First-principles data

FeRuY<sub>2</sub>Zn in Imm2 | PBEsol (remark: another spin order may be lower) | total magnetic moment 1.48 μB/formula unit
C<sub>8</sub>MnTa<sub>7</sub> in Fm-3m | r2SCAN | magnetic moment 0.00 μB per formula unit
Cl<sub>4</sub>Cs<sub>2</sub>I<sub>2</sub>Nb in I4/mmm | r²SCAN+rVV10 | total magnetization per formula unit 1.00 μB
La<sub>2</sub>NiO<sub>6</sub>Ti in Fm-3m | LAK (remark: another spin order may be lower) | magnetic moment 2.0 μB per formula unit
Ca<sub>6</sub>HN<sub>6</sub>Tc<sub>2</sub> in R-3 | r2SCAN | net moment 0.53 μB/formula unit
CoMgO<sub>3</sub>Pd in C2/m | r²SCAN+U | total spin moment 0.00 μB per formula unit
CuMnS<sub>2</sub> in R-3m | HSE06 (remark: another spin order may be lower) | magnetic moment per formula unit 2.0 μB
AcPPt in P6<sub>3</sub>/mmc | HSE06 | total magnetization per formula unit 0.00 μB